First-principles data

compound, symmetry, method, result
orthorhombic KCa2TaO5 (potassium calcium tantalum oxide), "Immm, no. 71", PBEsol, unit-cell volume 255.6 Å³; number of formula units Z 2
Ag3PdGaO4, P-1, r2SCAN, volume of the conventional unit cell 470.5 Å³; number of atoms in the cell 36
LiHf36Sn18P17, P-3m1, r2SCAN, cell volume 1474 Å³; number of atoms in the cell 72
monoclinic Ca2Cu2Ge (calcium copper germanide), "C2/c, no. 15", r2SCAN, unit cell volume 397.4 Å³; number of atoms in the cell 20; volume per atom 19.87 Å³
YAu2, I4/mmm, vdW-DF3-opt2, unit cell volume (6 atoms) 124.0 Å³
Sc2FeSnSi, C2/m, r2SCAN, volume of the unit cell 372.4 Å³; number of formula units Z 4
hexagonal TiPdSn intermetallic, "P63/mmc, no. 194", LAK, volume of the conventional unit cell 109.9 Å³; number of atoms in the cell 6
triclinic C16H16N4, "P-1, no. 2", r2SCAN+rVV10, cell volume V 650.2 Å³; number of formula units Z 2; volume per atom 9.030 Å³